Computed values

[strained cells' stresses (r²SCAN+rVV10)] AuBI4 in No. 112, temperature: 300, bands: hse06, carriers: holes, doping: 19: longitudinal modulus, as AMSET was given it = 27 GPa
[PBEsol] ordered BaSe0.25S0.75 in No. 221: bulk modulus = 45 GPa
[r²SCAN+rVV10] TlC2N3 in No. 63: lowest optical vibration = 15 cm⁻¹, highest vibration at Γ, with the longitudinal shift = 2311 cm⁻¹, total width of the hyperbolic ranges = 289 cm⁻¹
[r²SCAN+rVV10] spinel MgSc2Se4 in Fd-3m: net magnetic moment = 0.00 μB/atom
[r²SCAN+U] BaMoO3 in No. 127: largest atomic moment = 1.01 μB, magnetisation = 0.00 T, lead of parallel spins over the best other order = -173 meV per magnetic atom
[PBEsol] AlBN2 in No. 115, +3% shear, axes [001] and [100]: hole mass (harmonic mean over directions) = 1.295 m_e, shear modulus (Hill average) = 181.8 GPa, Young's modulus (Hill average) = 444.9 GPa, energy relative to the unstrained cell = 4.568 meV/atom, shear stress = 6.072 GPa
[the study of adsorption in BEEF-vdW (on RPBE's structures)] NdNi2Si2 in No. 139, (103) facet: spread of the adsorption energy of N over BEEF-vdW's ensemble = 0.33 eV
[r²SCAN+rVV10] NiAs-type chromium(II) selenide: density = 5.72 g/cm³, energy above competing phases = 42 meV/atom, cohesive energy = 3.91 eV/atom, states at Fermi level = 0.31 per eV per atom; vs experimental value: density 6.1 g/cm³ (hexagonal, 298 K)
[r²SCAN+rVV10] Cs2CuBr4 (cesium tetrabromocuprate) in No. 62: density = 4.25 g/cm³, energy above competing phases = 9 meV/atom, cohesive energy = 3.02 eV/atom
[PET-OMat-S+D3(BJ) (machine-learned potential)] CuAu-type In0.5Ga0.5P, biaxial ε∥ = +3%, (001) plane: volume = 23.4 Å³/atom
[r²SCAN+rVV10] Zr3N2S in P63/mmc: share of sunlight that a flat surface absorbs = 31 %, plasmonic quality −ε1/ε2 at 633 nm = 0.64, reflectance at 633 nm = 73 %, transmittance of daylight through a film 10 nm thick = 23 %, contrast of the reflectance between polarisations at 633 nm = 11 points
[WC] CsFeSe2 in No. 71, moments aligned ferromagnetically: density of states within about 0.4 eV of the Fermi level = 0.577 states/eV per atom, spin polarisation near the Fermi level = 42.99 %, largest spin moment on one atom = 2.341 μB
[WC] RuCoNiAl in No. 216: density of states within about 0.2 eV of the Fermi level = 1.027 states/eV per atom, mean Fermi velocity = 1.911 10⁵ m/s, spin polarisation near the Fermi level = 21.68 %, largest spin moment on one atom = 0.937 μB
[PBEsol] Mo2ZrTiN4 in P4mm: lowest optical phonon at the zone centre (negative if imaginary) = -133.3 cm⁻¹
[revPBE] Si2CGe in No. 160, (11-20) facet, film 8.4 angstroms in thickness: computed band gap = 0.00 eV
[r²SCAN] Na3Mg3HgPb2 in No. 189: formation energy = -0.18 eV/atom